Calculated properties

HSE06 run on AuTi2(PO4)3 (space group R-3c) finished: unit cell volume (hexagonal axes) = 1395 Å³, number of atoms in the cell = 108
PET-OMat-S (machine-learned potential) run on Li2Mg2SbP (space group P4mm) finished: unit cell volume (6 atoms) = 129.8 Å³